First-principles data

| Compound | Space group | Theory | Remark | Result |
|---|---|---|---|---|
| GaSbSSe2 | P3m1 | rVV10 | - | conventional cell volume 123.0 Å³; number of atoms in the cell 5 |
| MnTa2Mg | No. 129 | DFT (r2SCAN) | - | conventional cell volume (Z = 20) 1374 Å³; volume per atom 17.17 Å³ |
| WC | No. 63 | DFT-PBEsol | - | conventional cell volume 87.97 Å³; number of atoms in the cell 8 |
| MoNb5 | No. 65 | DFT-PBEsol | - | conventional cell volume (12 atoms) 204.5 Å³ |
| Cu2Al2S3Te | C2 | DFT (r2SCAN) | - | conventional cell volume 325.8 Å³; number of formula units Z 2 |
| TiTa2SiC4 | No. 156 | hybrid DFT (HSE06) | - | conventional cell volume 102.7 Å³; number of atoms in the cell 8 |
| CuGeAsSe | No. 160 | DFT (r2SCAN) | - | conventional cell volume (hexagonal axes) 261.6 Å³; number of formula units Z 3 |
| Sc2Nb6AsP3 | Amm2 | DFT (r2SCAN) | - | conventional cell volume 405.9 Å³; number of formula units Z 2; volume per atom 16.91 Å³ |
| CoV | No. 221 | LAK | - | conventional cell volume (Z = 1) 25.53 Å³; volume per atom 12.76 Å³ |
| Al2RhRu2Ta | No. 99 | SOGGA | - | conventional cell volume (6 atoms) 83.93 Å³ |
| KLaSn2O6 | P4/mmm | DFT-PBE | - | conventional cell volume (10 atoms) 138.8 Å³; volume per atom 13.88 Å³ |
| Al2YN3 | No. 11 | DFT (r2SCAN) | - | conventional cell volume (Z = 2) 129.5 Å³ |
| CoPt3Al4 | Im-3m | DFT (r2SCAN) | - | conventional cell volume 221.5 Å³; number of atoms in the cell 16 |
| Ni6Mn2Co | No. 12 | DFT-PBEsol | - | conventional cell volume 192.1 Å³; number of atoms in the cell 18 |
| Zn2TiMnO6 | P4/mmm | DFT (LDA) | not the ground state | conventional cell volume (10 atoms) 101.2 Å³; volume per atom 10.12 Å³ |
| CaMg2As2 | P-3m1 | r²SCAN+rVV10 | - | conventional cell volume (5 atoms) 114.9 Å³; volume per atom 22.99 Å³ |
| Hg2CdMg3Se6 | No. 12 | DFT-PBEsol | - | conventional cell volume 669.5 Å³; number of formula units Z 2; volume per atom 27.90 Å³ |
| Co2FeIn | Immm | DFT-PBEsol | - | conventional cell volume (8 atoms) 101.9 Å³; volume per atom 12.73 Å³ |
| NiFe2Te2 | No. 72 | r²SCAN+rVV10 | - | conventional cell volume (Z = 4) 404.0 Å³ |
| Rh2PdSe4 | No. 12 | DFT (r2SCAN) | - | conventional cell volume 269.9 Å³; number of formula units Z 2 |
| GeSSe | No. 156 | PBE+D3(BJ) | - | conventional cell volume (Z = 1) 62.40 Å³ |
| PdTi2C | No. 160 | DFT (r2SCAN) | - | conventional cell volume (hexagonal axes) 157.6 Å³; number of formula units Z 3 |
| XeBr2 | No. 51 | r²SCAN+rVV10 | - | conventional cell volume 2155 Å³; number of atoms in the cell 54 |
| Co2ZrLu | No. 225 | DFT (r2SCAN) | - | conventional cell volume 272.3 Å³; number of atoms in the cell 16 |
| half-Heusler NiTiSi | - | DFT-PBEsol | - | conventional cell volume (Z = 4) 167.9 Å³ |
| VTiO4 | No. 14 | PET-OMat-S (machine-learned potential) | - | conventional cell volume 126.0 Å³; number of atoms in the cell 12 |
| NiLaSi2 | No. 166 | PET-OMat-S (machine-learned potential) | - | conventional cell volume (hexagonal axes, Z = 3) 219.0 Å³; volume per atom 18.25 Å³ |
| Cd5ZnTe6 | No. 157 | DFT-PBEsol | - | conventional cell volume (Z = 1) 396.4 Å³; volume per atom 33.03 Å³ |
| Ta2PdS2Se4 | No. 8 | PBE+D3(BJ) | - | conventional cell volume 367.3 Å³; number of formula units Z 2 |
| alpha-MoMnO4 | No. 12 | PBE+D3 | D3 may have made this false | conventional cell volume (Z = 8) 672.0 Å³ |
| ZnCu2SiS3Te | No. 8 | DFT-PBEsol | - | conventional cell volume 310.1 Å³; number of atoms in the cell 16; volume per atom 19.38 Å³ |
| Nb2Ga3Si | Fddd | DFT (r2SCAN) | - | conventional cell volume 759.9 Å³; number of atoms in the cell 48 |